Simulation summary

AlHf₄N₃ (P6₃/mmc); DFT (PBE); volume of the conventional unit cell (16 atoms) 219.6 Å³
Ga₅Ru₂Sr (C2/m); r2SCAN meta-GGA; cell volume V 297.4 Å³; number of atoms in the cell 16
V4W5 (C2/m); CHGNet 0.3.0 (machine-learned potential); cell volume 269.8 Å³; number of atoms in the cell 18; volume per atom 14.99 Å³
Sn₂SbS₂Br₃ (Cmc2₁); rev-vdW-DF2; unit-cell volume 939.5 Å³; number of formula units Z 4
Al₉Ir₃Dy₂ (Cmcm); r2SCAN meta-GGA; volume of the conventional unit cell (Z = 4) 924.0 Å³; volume per atom 16.50 Å³
Ni₅Fe₂Zr₂ (C2/m); r2SCAN meta-GGA; unit cell volume (18 atoms) 235.6 Å³; volume per atom 13.09 Å³
Cu₃AgCo₃ (I4mm); PET-OMat-S (machine-learned potential); conventional cell volume 171.9 Å³; number of formula units Z 2; volume per atom 12.28 Å³
Ta₃Hf₂V₃C₈ (P2/m); MACE-MPA-0 (machine-learned potential); cell volume 170.7 Å³; number of atoms in the cell 16